GdZnGa [P6_3/mmc] / r²SCAN / magnetisation 1.41 T / spin polarisation at Fermi level -1 %
Ba2FeInO6 [Fm-3m] / r²SCAN+U / magnetisation 0.29 T / spin polarisation at Fermi level -58 %
Ca2Rh3 [Cmce] / r²SCAN / magnetisation 0.028 T / spin polarisation at Fermi level -22 %
Mg2Co5Ge4 [Fmmm] / r²SCAN / magnetisation 0.070 T / spin polarisation at Fermi level -47 %
CrSb3(PO4)6 [R3] / r²SCAN+U / magnetisation 0.079 T
Y3Fe2Al4 [P-1] / r²SCAN / magnetisation 0.31 T / spin polarisation at Fermi level -10 %
MgV6O15 [Cm] / r²SCAN / magnetisation 0.091 T / spin polarisation at Fermi level 100 %
Cs3Sc2US6 [C2/m] / r²SCAN+rVV10 / magnetisation 0.11 T / spin polarisation at Fermi level 88 %
LiNpF6 [C2/m] / r²SCAN+U / magnetisation 0.19 T
TiMnB [P-62m] / r²SCAN / magnetisation 0.59 T / spin polarisation at Fermi level 9 %
Ni(NH3)4(NO2)2 [C2/m] / r²SCAN+U+rVV10 / magnetisation 0.13 T
CrMn3Ni12 [P4/mmm] / r²SCAN / magnetisation 1.32 T / spin polarisation at Fermi level 0.0 %
NaEuS2 [R-3m] / r²SCAN / magnetisation 0.73 T / spin polarisation at Fermi level 100 %
Sr2TiRuO6 [Fm-3m] / r²SCAN / magnetisation 0.19 T / spin polarisation at Fermi level -100 %
Hf3Fe2In [P4/mmm] / r²SCAN / magnetisation 0.17 T / spin polarisation at Fermi level 6 %
V2FeB2 [Immm] / r²SCAN / magnetisation 0.49 T / spin polarisation at Fermi level 21 %
BaSrAg [I4mm] / r²SCAN / magnetisation 0.012 T / spin polarisation at Fermi level 4 %
K3LiU2S6 [C2/m] / r²SCAN+rVV10 / magnetisation 0.15 T / spin polarisation at Fermi level 100 %
FeNi5Zn4 [P4/mmm] / r²SCAN / magnetisation 0.41 T / spin polarisation at Fermi level -15 %
C14H13ClCuN2O6 [P-1] / r²SCAN+rVV10 / magnetisation 0.033 T
CsAgUSe3 [Cmcm] / r²SCAN+rVV10 / magnetisation 0.13 T
Ti3SeBr4Cl3 [P3] / r²SCAN+U+rVV10 / magnetisation 0.12 T
CoNiPd [C2/m] / r²SCAN / magnetisation 0.97 T / spin polarisation at Fermi level -65 %
Ba2MgRh [R3m] / r²SCAN+rVV10 / magnetisation 0.049 T / spin polarisation at Fermi level -9 %